DFT results

With HSE, we obtain for InPb2 in I4/mmm a conventional cell volume (6 atoms) of 177.7 Å³.

Calculations on cubic Sr2CaWO6 with MACE-MPA-0 (machine-learned potential) yield a conventional cell volume (40 atoms) of 585.7 Å³.

Calculations on ZnInSe2 in P3m1, no. 156 with r²SCAN yield a conventional cell volume of 218.7 Å³ and a number of atoms in the cell of 8.

With PET-OMat-S (machine-learned potential), we obtain for Li2AuP in P63/mmc a unit cell volume of 123.4 Å³ and a number of formula units Z of 2.

Calculations on Sn4C in Pmma, no. 51 with r²SCAN yield a cell volume V (20 atoms) of 512.0 Å³ and a volume per atom of 25.60 Å³.

With PW91, we obtain for hexagonal diamond Si a volume of the unit cell (4 atoms) of 81.82 Å³.

Calculations on ordered ScSi1.5Ge1.5 in C2/m, no. 12 with r²SCAN yield a cell volume V (32 atoms) of 562.1 Å³ and a volume per atom of 17.57 Å³.

Calculations on Mg3ZnO4 in Cmmm, no. 65 with GGA-PBE yield a volume of the conventional unit cell of 155.8 Å³ and a number of formula units Z of 2.

Calculations on PtAgCu3 in R3m, no. 160 with GGA-PBE yield a unit cell volume (hexagonal axes) of 210.6 Å³ and a number of formula units Z of 3.

With r2SCAN+U, we obtain for LaCu3AlTc3O12 in P2/c, no. 13 a cell volume V of 417.2 Å³ and a number of formula units Z of 2.

With SG4, we obtain for Ca5MgGe2O2 in Imm2, no. 44 a unit-cell volume (Z = 2) of 391.9 Å³ and a volume per atom of 19.60 Å³.

With r²SCAN, we obtain for YNi2B2C in I4/mmm, no. 139 a volume of the conventional unit cell of 128.9 Å³, a number of atoms in the cell of 12 and a volume per atom of 10.74 Å³.

With r2SCAN+rVV10, we obtain for Sn3O4 in P21/c, no. 14 a volume of the conventional unit cell (Z = 2) of 226.0 Å³ and a volume per atom of 16.14 Å³.

With r2SCAN+rVV10, we obtain for AlV(P2O7)2 in P-1, no. 2 a unit cell volume (40 atoms) of 478.8 Å³ and a volume per atom of 11.97 Å³.

Calculations on Nb3C2S2 in P-3m1, no. 164 with r²SCAN yield a volume of the unit cell of 103.5 Å³ and a number of atoms in the cell of 7.

Calculations on LiVN2 in Pna21 with r²SCAN yield a unit cell volume of 179.2 Å³ and a number of atoms in the cell of 16.

With r2SCAN+U, we obtain for V2TcO7 in Cmmm, no. 65 a unit cell volume (20 atoms) of 292.6 Å³.

With r²SCAN, we obtain for Sr2GaRuO6 in I4/m, no. 87 a volume of the unit cell of 237.0 Å³ and a number of formula units Z of 2.

Calculations on Fe3In2Si3 in P-1 with r²SCAN yield a unit cell volume (Z = 2) of 222.3 Å³.

With r2SCAN+rVV10, we obtain for Rb2SiS4 in C2/m, no. 12 a unit-cell volume (Z = 4) of 784.0 Å³.

Calculations on Cu2CdSiS2TeSe in P1, no. 1 with MACE-MPA-0 (machine-learned potential) yield a unit cell volume (8 atoms) of 181.7 Å³.

Calculations on Rb2CuF5 in P4/mmm, no. 123 with GGA-PBEsol (remark: not the ground state; doubtful) yield a conventional cell volume (8 atoms) of 144.9 Å³.

With r2SCAN+D3(BJ)-ATM, we obtain for In2AlN3 in Cm a cell volume (24 atoms) of 325.7 Å³.

With r²SCAN, we obtain for CsZr12Si12Te7Se5I in Amm2, no. 38 a cell volume V of 1762 Å³ and a number of formula units Z of 2.

Calculations on paramelaconite (Cu4O3) with GGA-PBE yield a conventional cell volume of 346.1 Å³ and a number of atoms in the cell of 28.

Calculations on CsBrF in I4/mmm with GGA-PBEsol yield a unit cell volume of 359.7 Å³, a number of formula units Z of 4 and a volume per atom of 29.98 Å³.

Calculations on NiS in Fm-3m with GGA-PBEsol yield a unit cell volume of 101.0 Å³ and a number of atoms in the cell of 8.

With r²SCAN, we obtain for Ga2AlB3 in P-1, no. 2 a unit-cell volume (Z = 10) of 759.0 Å³.

With r2SCAN+rVV10, we obtain for GaGe2Bi in I-42d a unit cell volume (Z = 4) of 433.6 Å³ and a volume per atom of 27.10 Å³.

With MACE-MPA-0 (machine-learned potential), we obtain for YTa2Ge2 in I4/mmm a unit cell volume of 196.7 Å³ and a number of atoms in the cell of 10.

With GGA-PBEsol, we obtain for Ba2TiSnO6 in Pmm2, no. 25 a unit cell volume of 134.2 Å³ and a number of atoms in the cell of 10.

With r²SCAN, we obtain for Ra2LaBiO6 in C2/m, no. 12 a unit cell volume of 352.0 Å³ and a number of formula units Z of 2.